1. intermetallic TiAuZnAl (Pmmm, No. 47): r²SCAN minimum gold–aluminum bond distance d_min 2.79 Å, minimum titanium–zinc bond distance d_min 2.79 Å
2. Ca12Co7FeO24 (calcium cobalt iron oxide) (P2, No. 3): r²SCAN+U minimum cobalt–oxygen bond distance d_min 1.90 Å, minimum iron–oxygen bond distance d_min 2.05 Å, minimum calcium–oxygen bond distance d_min 2.32 Å